formula, space group, case, method, remark, result
AgIn2GaSn, P4/nmm, -, r²SCAN, -, formation energy relative to the convex hull 137 meV atom⁻¹; atomisation energy per atom 2.66 eV atom⁻¹; electronic DOS g(E_F) 0.40 per eV per atom; band value of the electronic specific heat coefficient 4.70 mJ/(mol K²); D_calc 7.53 g/cm3; formation energy E_f calculated with spin–orbit coupling (SOC) 0.099 eV atom⁻¹
VPd14Pt, "P4/mmm, no. 123", -, r²SCAN, -, formation energy relative to the convex hull 16 meV atom⁻¹; atomisation energy per atom 4.33 eV atom⁻¹; electronic DOS g(E_F) 1.22 per eV per atom; band value of the electronic specific heat coefficient 46.1 mJ/(mol K²); D_calc 12.13 g/cm3; formation energy E_f calculated with spin–orbit coupling (SOC) -0.098 eV atom⁻¹
"amorphous Ge–As–Se (14 at.% Ge, 8 at.% As and 78 at.% Se)", -, -, r2SCAN+rVV10, a learned potential made the glass, vibrational entropy at room temperature 5.04 k_B per atom; zero-point energy (ZPE) 26.8 meV atom⁻¹
ZrNiAs, Cmcm, +0.8% biaxial strain in the (001) plane, PBEsol+DMFT, -, γ_el 6.375 mJ/(mol K²)
TmCuGe, "P6_3/mmc, no. 194", -, r²SCAN, -, formation energy relative to the convex hull 12 meV atom⁻¹; electronic DOS g(E_F) 0.26 per eV per atom; band value of the electronic specific heat coefficient 1.80 mJ/(mol K²); D_calc 9.25 g/cm3
Ba2Au7Sb, P-4m2, -, r²SCAN, -, formation energy relative to the convex hull 85 meV atom⁻¹; atomisation energy per atom 3.59 eV atom⁻¹; electronic DOS g(E_F) 0.30 per eV per atom; band value of the electronic specific heat coefficient 7.0 mJ/(mol K²); D_calc 11.89 g/cm3; formation energy E_f calculated with spin–orbit coupling (SOC) -0.523 eV atom⁻¹
YRuP, Pnma, -, r²SCAN, -, formation energy relative to the convex hull 119 meV atom⁻¹; atomisation energy per atom 5.73 eV atom⁻¹; electronic DOS g(E_F) 0.38 per eV per atom; band value of the electronic specific heat coefficient 2.67 mJ/(mol K²); D_calc 7.17 g/cm3
LiNp2VO8, "Cmmm, no. 65", -, r²SCAN, -, formation energy relative to the convex hull 148 meV atom⁻¹; atomisation energy per atom 5.98 eV atom⁻¹; electronic DOS g(E_F) 0.14 per eV per atom; band value of the electronic specific heat coefficient 3.8 mJ/(mol K²); D_calc 7.53 g/cm3; formation energy E_f calculated with spin–orbit coupling (SOC) -2.877 eV atom⁻¹